{"formula": "BaSrIr2Si2", "sg": "P4mm", "xc": "r²SCAN+rVV10", "monolayer thickness between outermost atomic centers [angstrom]": 5.44, "relaxation strain of the exfoliated layer [%]": 0.0, "bulk layer spacing d [angstrom]": 9.26, "shortest distance between atoms in adjacent layers [angstrom]": 4.69}
{"formula": "Pd2PTe2", "sg": "P63/mmc", "xc": "r²SCAN+rVV10", "monolayer thickness between outermost atomic centers [angstrom]": 5.92, "relaxation strain of the exfoliated layer [%]": -4.7, "bulk layer spacing d [angstrom]": 7.98, "shortest distance between atoms in adjacent layers [angstrom]": 3.33}
{"formula": "GaAlS3", "sg": "Cmc21", "xc": "r²SCAN+rVV10", "monolayer thickness between outermost atomic centers [angstrom]": 6.74, "bulk layer spacing d [angstrom]": 9.25, "shortest distance between atoms in adjacent layers [angstrom]": 3.78}
{"formula": "MnC10O2N8H8", "sg": "P-1", "xc": "r²SCAN+rVV10", "monolayer thickness between outermost atomic centers [angstrom]": 5.12, "bulk layer spacing d [angstrom]": 6.14, "shortest distance between atoms in adjacent layers [angstrom]": 2.35}